First-principles data

Rb2TlInCl6 in P21/c; r2SCAN+rVV10; bulk modulus 20 GPa
PtRhSnO6 in P42nm; DFT (r2SCAN); energy above hull 48 meV/atom; cohesive energy 4.59 eV/atom; density 8.49 g/cm³; formation energy with spin-orbit coupling -1.113 eV/atom
Mg3HgS4 in P-43m; DFT (r2SCAN); elastic constant (C11) 73.7 GPa; elastic constant (C12) 52.4 GPa; elastic constant (C44) 28.7 GPa
Zr2PdSb3 in P-4m2; DFT (r2SCAN); states at the Fermi level per eV per atom of its element (Zr 4d) 0.64; states at the Fermi level per eV per atom of its element (Pd 4d) 0.28; states at the Fermi level per eV per atom of its element (Sb 5s) 0.012; states at the Fermi level per eV per atom of its element (Sb 5p) 0.30
Y2SbTe in Fd-3m; DFT (r2SCAN); energy of formation -1.52 eV per atom
TiPdPt4 in Cmmm; DFT (r2SCAN); shear modulus 89.5 GPa; Young's modulus 239 GPa; Poisson ratio 0.34; density 17.2 g/cm³; hydrostatic bulk modulus 244 GPa; universal anisotropy index 0.51
TaWS2Se2 in Cm, nanosheet, layer number N = 1; optB88-vdW (remark: doubtful: it includes the strain energy of another functional's geometry); energy of formation -0.81 eV per atom
IrGe2 in I4/mcm; DFT-PBEsol; energy of formation -0.22 eV per atom
Ba4Ir3O10 in Cmce; DFT (r2SCAN); rms displacement along one axis at 0 K (Ba) 0.037 Å; rms displacement along one axis at 0 K (Ir) 0.026 Å; rms displacement along one axis at 0 K (O) 0.061 Å
La2InO2 in I4/mmm, lattice fixed to that of La2BiO2; DFT-PBEsol; density of states within about 0.2 eV of the Fermi level 0.980 states/eV per atom
CaLaCuSi3 in Fmmm; DFT (r2SCAN); superconducting gap 0.069 meV; London penetration depth 74 nm; coherence length 970 nm; Sommerfeld coefficient with phonon enhancement 7.9 mJ/(K² mol of formula units); states of both spins at Fermi level 0.40 per eV per atom; plasma energy 3.2 eV
ikaite (CaCO3·6H2O); DFT (r2SCAN); r2SCAN gap without the coupling 5.72 eV
Fe2RhPd in P4/mmm; DFT (r2SCAN); interband ε2 (0.5 eV) 35; interband ε2 (0.75 eV) 27; interband ε2 (1 eV) 27; interband ε2 (1.25 eV) 30; interband ε2 (1.5 eV) 27; interband ε2 (2 eV) 22
Sc4Ni2RhIn in R-3m; DFT (r2SCAN); field gradient Vzz (Ni) -0.10 ×10²¹ V/m²; field gradient's asymmetry (Ni) 0.00; quadrupole coupling size (Ni) 0.405 MHz; highest NQR line (Ni) 0.202 MHz; field gradient Vzz (Rh) 3.94 ×10²¹ V/m²; field gradient's asymmetry (Rh) 0.00
MnTi2S6 in P-3m1; r2SCAN+rVV10; mean Bader basin volume (Mn) 9.0 Å³; mean Bader basin volume (Ti) 8.6 Å³; mean Bader basin volume (S) 24.0 Å³
SrRhGa11 in C2/m; DFT (r2SCAN); width of hyperbolic range 0.00 eV; mean interband ε2 from 800 to 2500 nm 78
Ti6Ir7Al16 in Fm-3m; DFT (r2SCAN); states at Fermi level with spin-orbit coupling 0.60 per eV per atom; cohesive energy with spin-orbit coupling 5.32 eV/atom
BaEr2ZnO5 in Pnma; DFT (r2SCAN); mean Bader charge (Ba) 1.54 e; mean Bader charge (Er) 2.15 e; mean Bader charge (Zn) 1.24 e; mean Bader charge (O) -1.42 e
Ca4HoO(BO3)3 in Cm; DFT (r2SCAN); mean Bader charge (Ca) 1.61 e; mean Bader charge (Ho) 2.23 e; mean Bader charge (B) 2.40 e; mean Bader charge (O) -1.59 e
Na0.5Ag0.5NbO3/SrSn0.75Ti0.25O3 on SrSn0.75Ti0.25O3(001); a dielectric-dependent hybrid + SOC (remark: this method failed a lab check: barrier for electrons); electron barrier from the first layer into the second 1.697 eV
KScO2 in P63/mmc, 10 GPa; HSE06+BSE; binding energy of the lowest direct exciton 0.755 eV; energy of the lowest bright exciton 5.359 eV; refractive index at 589 nm with excitons 2.039
Ba2Ni2Sb2N in C2/m; DFT (r2SCAN); net spin moment (with spin-orbit coupling) 0.39 μB per formula unit
Y2CuAs in Amm2; DFT (r2SCAN); bulk modulus 84 GPa
Sc2RuIn3 in P63/mmc; DFT (r2SCAN); field gradient Vzz (Sc) 1.04 ×10²¹ V/m²; field gradient's asymmetry (Sc) 0.00; quadrupole coupling size (Sc) 5.51 MHz; highest NQR line (Sc) 1.18 MHz; field gradient Vzz (Ru) -1.71 ×10²¹ V/m²; field gradient's asymmetry (Ru) 0.00
ScCa2BiO6 in R3; DFT-PBEsol; lowest optical phonon at the zone centre (negative if imaginary) 169.5 cm⁻¹; mean electronic relative permittivity 4.939; long-wavelength refractive index (mean over directions) 2.222; birefringence (extraordinary less ordinary index) -0.029
Li2MgSi in P-43m, Fe replacing Mg (FeMg), Wyckoff position 3c at (0, 0.5, 0.5); r2SCAN with HSE06 band edges; unpaired electrons (charge +1) 5; unpaired electrons (charge 0) 4; unpaired electrons (charge -1) 3
Ti3O3N2 in Cm; DFT (r2SCAN); static permittivity 38.7
CaAgCuF6 in P-1; r2SCAN+U; mean Bader charge (Ag) 1.28 e; mean Bader charge (Ca) 1.69 e; mean Bader charge (Cu) 1.44 e; mean Bader charge (F) -0.74 e
InMo3N5 in C2/m; DFT (r2SCAN); largest atomic moment 1.18 μB; magnetisation 0.00 T; size of the spin polarisation at Fermi level 0.00 %; lead of parallel spins over the best other order -125 meV per magnetic atom
Ca2Rh3Al in R-3m; DFT (r2SCAN); colour CIELAB (L*) 82; colour CIELAB (a*) -1; colour CIELAB (b*) 5; colour CIELAB (C*) 5
NaScTiO4 in Pmc21; DD-r2SCANH; excess of the least direct gap over the band gap by DD-r2SCANH 0.02 eV
SrCaCu(PO4)2 in P-1, (01-1) surface, ending in O over O and CuO2, from the bulk band edges; DFT (r2SCAN); surface ionization energy 6.39 eV